{"compound": "PtBi₃", "space_group": "P2₁/m", "method": "r2SCAN+rVV10", "average QTAIM charge of Pt [e]": -0.91, "average QTAIM charge of Bi [e]": 0.30}
{"compound": "ordered Mg₀.₈Zn₀.₂O", "space_group": "Immm", "method": "WC", "remark": "doubtful: it includes the strain energy of another functional's geometry", "heat of formation [eV atom⁻¹]": -2.50}
{"compound": "InVO4", "space_group": "Cmcm", "system": "In 3d core level, reference: indium, in space group 139", "method": "r2SCAN meta-GGA", "EB referred to the valence-band maximum (VBM) [eV]": 442.47, "core-level binding energy shift [eV]": -1.43, "initial-state term of the binding energy shift ΔEB [eV]": -3.16, "final-state screening contribution to the chemical shift [eV]": 1.73}
{"compound": "Lu₂V₂O₇", "space_group": "P1", "method": "r2SCAN+U", "vibrational free energy at 50 K [meV/atom]": 66, "vibrational free energy at 100 K [meV/atom]": 64, "vibrational free energy at 200 K [meV/atom]": 54, "vibrational free energy at 298 K [meV/atom]": 36, "vibrational free energy at 600 K [meV/atom]": -54, "vibrational free energy at 1000 K [meV/atom]": -229}
{"compound": "TlMo2O2Cl7", "space_group": "Pmmn", "method": "r2SCAN+U+rVV10", "O-site Vzz [×10²¹ V/m²]": -4.54, "(Vxx − Vyy)/Vzz at the O site": 0.06, "O quadrupolar coupling magnitude [MHz]": 2.81, "O NQR frequency ν_NQR (highest line) [MHz]": 0.842}
{"compound": "Cu2CdGeSe4", "space_group": "Pmn21", "system": "Mg on Cu's site", "method": "r2SCAN with HSE06 band edges", "E(+1/0) - E_VBM [eV]": 0.93, "E_CBM - E(+1/0) [eV]": 0.01}
{"compound": "Ca2ScSbO6", "space_group": "P21/c", "system": "Sc on Ca's site, in the growth that favours it most", "method": "r2SCAN with HSE06 band edges", "remark": "further charges may be stable", "formation energy with the Fermi level at midgap [eV]": 0.43}
{"compound": "Sm₂O₂(CN₂)", "space_group": "P3̄m1", "system": "native O interstitial (Oᵢ), in the growth that favours it most", "method": "r2SCAN with HSE06 band edges", "formation energy (charge 0, Fermi level at VBM) [eV]": 5.19, "formation energy (charge -1, Fermi level at VBM) [eV]": 7.26, "formation energy (charge -2, Fermi level at VBM) [eV]": 9.12}